Calculated properties

Ni₁₂ZnSi₃ (space group P4/mmm, no. 123) | DFT-r2SCAN | magnetisation 0.17 T | spin polarisation at Fermi level -67 %
TlMnHfS₃ (space group Cmcm, no. 63) | DFT-r2SCAN | mean Bader basin volume (Tl) 28.6 Å³ | mean Bader basin volume (Mn) 12.2 Å³ | mean Bader basin volume (Hf) 12.9 Å³ | mean Bader basin volume (S) 26.1 Å³
AgPtO₂ (space group P2/m, no. 10) | DFT-HSE06 | volume 13.6 Å³ per atom
Ba₂TiSe₅ (space group P2₁/c, no. 14) | r²SCAN+rVV10 | elastic constant (C46) -0.6 GPa
Cu4Au3Al2 (space group P-1) | DFT-r2SCAN | elastic constant (C24) 0.2 GPa | elastic constant (C25) 11.4 GPa | elastic constant (C26) -3.5 GPa | elastic constant (C34) -8.8 GPa | elastic constant (C35) 3.8 GPa | elastic constant (C36) -1.8 GPa
Dy₂Te₅O₁₃ (space group P1̄, no. 2) | r²SCAN+rVV10 | shear modulus 33 GPa | Young's modulus 81 GPa
SrGaTaO₅ (space group C2/c, no. 15) | DFT-r2SCAN | distance to the next valence band 0.08 eV
La₂MgAl (space group P4/mmm, no. 123) | DFT-r2SCAN | interband ε2 (0.5 eV) 38 | interband ε2 (0.75 eV) 34 | interband ε2 (1 eV) 43 | interband ε2 (1.25 eV) 39 | interband ε2 (1.5 eV) 30 | interband ε2 (2 eV) 25
YAg₇F₁₂ (space group P1̄, no. 2) | DFT-r2SCAN | largest spin moment within a sphere 0.50 μB
ordered Zr₀.₈Ti₀.₂In (space group P4/mmm, no. 123) | DFT-r2SCAN | net magnetic moment 0.00 μB per atom
C14 Laves phase PrMn₂ | DFT-r2SCAN | plasma frequency 1.80 eV | rms Fermi velocity 2.11 ×10⁵ m/s | resistivity times mean free path 34.1 ×10⁻¹⁶ Ω m² | lowest plasma frequency 1.59 eV | highest plasma frequency 1.89 eV | resistivity times mean free path along best axis 31.1 ×10⁻¹⁶ Ω m²
Y₄PtAsS₂ (space group P2/m, no. 10) | DFT-r2SCAN | electrons per atom (filled shells, As 4p) 4.0 | band centre from the Fermi level (filled shells, As 4p) -2.96 eV | electrons per atom (filled shells, S 3p) 4.7 | band centre from the Fermi level (filled shells, S 3p) -4.94 eV
V6Mn2Al (space group C2/m) | DFT-r2SCAN | mean Bader charge (V) 0.24 e | mean Bader charge (Mn) -0.80 e | mean Bader charge (Al) 0.15 e
Ba₂Pd₂As (space group C2/m, no. 12) | r²SCAN+rVV10 | electrons per atom (filled shells, As 4p) 4.3 | band centre from the Fermi level (filled shells, As 4p) -2.71 eV
Nb2C (space group P-3m1) | optB88-vdW | lowest optical phonon at the zone centre (negative if imaginary) 145.4 cm⁻¹
Ta₂V₄Si₃C₃ (space group C2/c, no. 15) | DFT-r2SCAN | interband ε2 (0.5 eV) 85 | interband ε2 (0.75 eV) 52 | interband ε2 (1 eV) 33 | interband ε2 (1.25 eV) 31 | interband ε2 (1.5 eV) 27 | interband ε2 (2 eV) 16
(001)-oriented KNa₅Ba₃O₆ surface (space group P2₁/m, no. 11) | band alignment in G0W0 (on r²SCAN's bands) | surface ionisation energy by G0W0 at the most stable face 3.27 eV | surface electron affinity by G0W0 -1.53 eV
ordered LiTa₀.₂₅Nb₀.₇₅O₃ (space group R3, no. 146) | DFT-r2SCAN | mean linear thermal expansion (200 K) 9.7 ppm/K | mean linear thermal expansion (300 K) 12.2 ppm/K | mean linear thermal expansion (400 K) 13.3 ppm/K | mean linear thermal expansion (500 K) 13.9 ppm/K | mean linear thermal expansion (700 K) 14.5 ppm/K | mean linear thermal expansion (1000 K) 14.8 ppm/K
BaCa₄Cu₂N₄ (space group P4/ncc, no. 130), at 300 kelvin | DFT-r2SCAN | lattice thermal conductivity (a) 3.5 W/(m K) | lattice thermal conductivity (b) 3.5 W/(m K) | lattice thermal conductivity (c) 4.6 W/(m K)
(101)-oriented Ta₄Nb₅In surface (space group P4/mmm, no. 123), top layer TaNb, then TaNb and NbIn | DFT-r2SCAN | work function 3.76 eV
NaMgAsTe₃ (space group P2₁/m, no. 11) | r²SCAN+rVV10 | mean Bader basin volume (Na) 10.2 Å³ | mean Bader basin volume (Mg) 7.6 Å³ | mean Bader basin volume (As) 21.6 Å³ | mean Bader basin volume (Te) 46.8 Å³
Rb₃CaNp₂O₉ (space group P3m1, no. 156) | r²SCAN+U | volume 16.1 Å³ per atom
(010)-oriented Sn₅BiSe₆ surface (space group C2/m, no. 12), 12.4 Å thick film | DFT-HSE06 | work function 3.62 eV
ScHf3Fe8 (space group R3m) | DFT-r2SCAN | magnetisation 0.96 T | spin polarisation at Fermi level 4 %
Ca₅Pt₂Ag₂ (space group Cmce, no. 64) | DFT-r2SCAN | mean Bader basin volume (Ca) 15.1 Å³ | mean Bader basin volume (Pt) 36.9 Å³ | mean Bader basin volume (Ag) 41.8 Å³
Ag₃ZnAl₃ (space group R3m, no. 160) | DFT-r2SCAN | mean Bader basin volume (Ag) 23.1 Å³ | mean Bader basin volume (Zn) 18.4 Å³ | mean Bader basin volume (Al) 10.7 Å³
Zr₂Te (space group P3̄m1, no. 164) | DFT-PBEsol | calculated band gap 0.00 eV
TiNb2S6 (space group C2/m) | r²SCAN+rVV10 | unscreened plasma energy of free electrons 3.66 eV | least unscreened plasma energy over polarisations 1.47 eV | lowest plasmon 8.35 eV | sunlight absorbed by an opaque piece 60 % | daylight through a 10 nm film 52 % | width of hyperbolic range 0.27 eV
CaMnF4 (space group I4/mcm) | r²SCAN+U | energy above hull 24 meV/atom | density 3.73 g/cm³
Ba2Pd4InGe (space group P-3m1) | DFT-r2SCAN | states at the Fermi level per eV per atom of its element (Ba 5d) 0.45 | states at the Fermi level per eV per atom of its element (Pd 4d) 0.26 | states at the Fermi level per eV per atom of its element (In 5s) 0.085 | states at the Fermi level per eV per atom of its element (In 5p) 0.59 | states at the Fermi level per eV per atom of its element (Ge 4s) 0.037 | states at the Fermi level per eV per atom of its element (Ge 4p) 0.75
PdTeSe₃ (space group P1̄, no. 2) | r²SCAN+rVV10 | elastic constant (C45) 1.9 GPa | elastic constant (C46) 1.0 GPa | elastic constant (C56) -0.8 GPa
Sr₂CdUO₆ (space group P2₁/c, no. 14), free carriers (electrons) | HSE06+SOC (remark: The electrons are so heavy that they may hop rather than move in bands, which the calculation assumes) | Seebeck coefficient at 900 K (doping 1e+18 per cm³) -823 μV/K | Seebeck coefficient at 900 K (doping 1e+19 per cm³) -625 μV/K | Seebeck coefficient at 900 K (doping 1e+20 per cm³) -426 μV/K | Seebeck coefficient at 900 K (doping 1e+21 per cm³) -224 μV/K